First-principles data

[PBEsol] TiTaAl2 in P4/mmm: unit-cell volume = 64.29 Å³, number of atoms in the cell = 4, volume per atom = 16.07 Å³
[r2SCAN] Cu₂GeSeS₂ in Imm2: unit-cell volume (Z = 2) = 232.4 Å³
[PBEsol] YFeH₃ in Cmcm: unit-cell volume = 178.8 Å³, number of atoms in the cell = 20
[r2SCAN+rVV10] ZnAl₂GeSb₄ in Pmn2₁: unit-cell volume (16 atoms) = 458.4 Å³
[PBEsol] Ta₂TiSi₂C₅ in P3m1: unit-cell volume (Z = 1) = 122.3 Å³, volume per atom = 12.23 Å³
[PBE] Pb5S2Se3 in R-3m: unit-cell volume (hexagonal axes) = 865.0 Å³, number of atoms in the cell = 30
[r2SCAN] TaNi14Cu in P4/mmm: unit-cell volume (16 atoms) = 175.5 Å³
[MACE-MPA-0 (machine-learned potential)] In₂TeN in Imma: unit-cell volume = 447.5 Å³, number of formula units Z = 4